Simulation summary

## monoclinic InAl3AsPSb2 (space group #8)
DFT-PBEsol results
formation energy per atom: -0.2 eV per atom

## monoclinic Fe(PO4)F (space group #15)
r2SCAN+U results
elastic stiffness constant C11: 124 GPa
elastic stiffness constant C12: 8.1 GPa
elastic stiffness constant C13: 46.0 GPa
elastic stiffness constant C22: 18.4 GPa
elastic stiffness constant C23: 2.8 GPa
elastic stiffness constant C33: 130 GPa

## rhombohedral KAmS2 (space group #166)
r2SCAN+rVV10 results
R(450 nm): 18 %
R(550 nm): 23 %
R(633 nm): 20 %
R(650 nm): 20 %

## orthorhombic Tl2SCl6 (space group #71)
HISS results
bulk elastic modulus: 16 GPa

## tetragonal Ni2Pa3B2N3 (space group #139)
DFT (r2SCAN) results
elastic shear modulus: 119 GPa
E-modulus: 305 GPa

## tetragonal Co3PdAl4 (space group #123)
DFT (r2SCAN) results
real part ε_1 of the complex permittivity for 633 nm light: 0.81
ε″(633 nm): 13

## tetragonal Ti2Cu3 (space group #139)
DFT (r2SCAN) results
bulk elastic modulus: 147 GPa

## triclinic ZnFeF5 (space group #2)
r2SCAN+U results
V_zz(Zn): -6.48 ×10²¹ V/m²
EFG asymmetry parameter η at the Zn site: 0.65
modulus of the zinc nuclear quadrupole coupling e²Qq/h: 19.1 MHz
highest NQR transition frequency for Zn: 5.35 MHz

## orthorhombic magnesium tetraboride (space group #62), +2.4% biaxial strain in the (100) plane
hybrid DFT (HSE06) results
electron effective mass: 0.43 mₑ

## tetragonal HfPd9Si2 (space group #123)
HISS results
computed VBM–CBM gap: 0.0 eV

## triclinic Bi3TaO7 (space group #2), V(O) center, site 2i at 0.47 0.38 0.69
r2SCAN with HSE06 band edges results
emission bandwidth at 300 K for hole capture by a center of charge 0: 0.63 eV

## Fe0.62Si0.12B0.26 metallic glass
DFT (r2SCAN) results
remark: a learned potential made the glass; this method failed its lab check
lattice thermal conductivity κ_L at 300 K: 0.84 W m-1 K-1

## Cu2CdSnTe2S2 (space group Fmm2), S on Te's site, in the growth that favours it most
r2SCAN+rVV10 with HSE06 band edges results
defect formation energy at the valence band maximum (q = 0): -0.02 eV
defect formation energy at the valence band maximum (q = -1): 1.02 eV
defect formation energy at the valence band maximum (q = -2): 2.10 eV

## trigonal praseodymium oxyselenide (space group #164), at 300 K
DFT (r2SCAN) results
phonon thermal conductivity along the a axis: 15 W m-1 K-1
lattice thermal conductivity along the b axis: 15 W m-1 K-1
κ_lat (c axis): 10 W m-1 K-1

## tetragonal ZrSnBi (space group #129)
r2SCAN+rVV10 results
average Bader volume per Zr atom: 16.6 Å^3
average Bader volume per Sn atom: 25.4 Å^3
average Bader volume per Bi atom: 32.3 Å^3

## BaMn2As2 (space group I4/mmm), (103) surface, ending in Mn over As, from the bulk band edges
hybrid DFT (HSE06) results
E_vac − E_VBM: 4.0 eV

## Ca2NF (space group Fd-3m), N vacancy, in the growth that favours it most
r2SCAN with HSE06 band edges results
defect formation energy at the valence band maximum (q = +3): -2.91 eV
defect formation energy at the valence band maximum (q = +2): -2.75 eV
defect formation energy at the valence band maximum (q = +1): -1.35 eV

## monoclinic Ta2PtSe7(20-1) surface (space group #12), outermost layer Se (out of TaSe), subsurface a half layer of Se, Ta, Se, a half layer of Se, Pt, Se, Se, Ta (out of TaSe) and Se
r2SCAN+rVV10 results
work function Φ: 5.6 eV

## orthorhombic LaGaOS2 (space group #57), Mg(La) center
r2SCAN with HSE06 band edges results
(-/+) charge transition level above the VBM: 0.81 eV
(-/+) charge transition level below the CBM: 2.23 eV

## orthorhombic Zn2GaO2N (space group #36), F(O) center
hybrid DFT (HSE06) results
(0/+) charge transition level above the VBM: 2.61 eV
(0/+) charge transition level below the CBM: 0.03 eV

## TmAcW2N6 (space group C2/c)
DFT (r2SCAN) results
remark: 4f levels left out
distance to the convex hull: 0.0 meV atom⁻¹
mass density: 9.05 g/cc
DFT+SOC formation energy: -1.240 eV per atom

## trigonal Mn2PdO6 (space group #162), at 300 K
r2SCAN+U+rVV10 results
phonon frequency below which 50% of the heat is carried for a grain size of 100 nm: 150 cm^-1
phonon frequency below which 90% of the heat is carried for a grain size of 100 nm: 314 cm^-1

## HgCdTeSe (space group R3m), Se vacancy, in the growth that favours it most
r2SCAN+rVV10 with HSE06 band edges results
remark: further charges may be stable
formation energy (E_F = E_g/2): 1.14 eV

## orthorhombic Ba2CrSe4 (space group #62)
r2SCAN+rVV10 results
electron density-of-states effective mass: 1.7 mₑ
conduction band effective density of states N_c at 300 K: 5.5e+19 per cm³
energy offset of the next same-spin conduction band: 0.00 eV
separation between the spin-up and spin-down conduction band minima: 0.85 eV
effective mass (holes): 0.98 mₑ
m_dh*: 0.93 mₑ

## cubic Sr3CaO4 (space group #221)
DFT (r2SCAN) results
elastic shear modulus: 63.7 GPa
E-modulus: 157 GPa
Poisson ratio: 0.23
mass density: 4.64 g/cc
bulk modulus under hydrostatic loading: 98.1 GPa
universal anisotropy index A^U: 0.03

## 3R-copper indium oxide
DFT (r2SCAN) results
ω_max: 723 cm^-1
maximum ω_LO(Γ): 715 cm^-1
first moment of the normalized phonon density of states: 311 cm^-1
Debye temp. (from avg. phonon frequency): 598 K
largest phonon DOS gap: 101 cm^-1
ZPE: 57.9 meV atom⁻¹

## L21 Ni2TiGa(100) surface, outermost layer a half layer of Ni, subsurface TiGa
DFT (r2SCAN) results
Ni surface-atom displacement along the outward normal, referenced to the slab center: -0.21 angstrom

## tetragonal La5BiTe4 (space group #139)
r2SCAN+rVV10 results
perceptual lightness L*: 54
a* (CIELAB colour): 3
b* (CIELAB color): 0.00
C* value in CIELAB color space: 3

## In5Pb (space group Cmmm)
DFT (r2SCAN) results
mass density: 7.95 g/cc
crystal binding energy relative to isolated atoms: 2.46 eV per atom
Fermi-level density of states: 0.45 per eV per atom

## K2TiSb2S6 (space group C2/m)
r2SCAN+rVV10 shifted to the HSE06 gap results
static index of refraction (electronic only): 3.41
high-frequency dielectric constant: 11.6
long-wavelength Δn: 1.352
Δn at 589 nm: 1.182
direct absorption edge (α = 1 μm⁻¹): 1.21 eV

## monoclinic HfTi2NiPd3As4 (space group #6)
DFT (r2SCAN) results
elastic stiffness constant C11: 186 GPa
elastic stiffness constant C12: 106 GPa
elastic stiffness constant C13: 96.7 GPa
elastic stiffness constant C22: 196 GPa
elastic stiffness constant C23: 115 GPa
elastic stiffness constant C33: 252 GPa

## Ca2AgZn4Ge3 (space group P-4m2)
DFT (r2SCAN) results
interband contribution to ε_2 at 3 eV: 21
interband contribution to ε_2 at 5 eV: 6.9